- Mo7Nb (No. 123): r2SCAN meta-GGA unit cell volume (8 atoms) 127.3 Å³, volume per atom 15.91 Å³
- HfS5SeTiZr (No. 8): rVV10 unit-cell volume 403.5 Å³, number of formula units Z 2, volume per atom 22.41 Å³
- RuSn2 (No. 140): MACE-MPA-0 (machine-learned potential) unit-cell volume (Z = 4) 237.8 Å³
- PtScSi (No. 109): r2SCAN meta-GGA cell volume (12 atoms) 217.3 Å³
- CuKSe (No. 194): HSEsol conventional cell volume 141.5 Å³, number of atoms in the cell 6
- AlPdYZn2 (No. 44): r2SCAN meta-GGA unit cell volume 181.8 Å³, number of atoms in the cell 10
- O7Sc2SiSn (No. 8): rigid-ion Morse (force field) (remark: doubtful: it relaxed to a cell whose proportions differ from the given one's by over 8%) unit-cell volume 295.9 Å³, number of atoms in the cell 22
- AsNbNi (No. 62): DFT (PBE) volume of the unit cell 172.9 Å³, number of atoms in the cell 12
- BaPb3O4 (P-62c): r2SCAN+rVV10 unit-cell volume (16 atoms) 324.5 Å³
- Ge2SiZr (No. 25): r2SCAN meta-GGA volume of the unit cell 206.1 Å³, number of atoms in the cell 8
- AlGeNa (No. 62): HSEsol unit cell volume (Z = 4) 237.1 Å³, volume per atom 19.76 Å³
- PbYZn (No. 194): r2SCAN+SOC cell volume (12 atoms) 287.4 Å³